niobium phosphide (101)/boron carbide (010) Schottky contact by r²SCAN+rVV10 with HSE06 band edges (remark: this method failed a lab check: a barrier's change between two metals on one substrate) => electron barrier 2.01 eV, hole barrier 1.77 eV